Ba2PtB10 in Pbam, temperature: 300, bands: hse06, doping: 20 by Boltzmann transport with scattering in proportion to the density of states (r²SCAN's bands fitted to HSE06's, with spin-orbit coupling) => thermopower at 300 K for electron doping of 10²⁰ cm⁻³ in the DOS scattering model -28 uV/K, thermoelectric power for 10²⁰ holes/cm³ at 300 K in the DOS scattering model 86 uV/K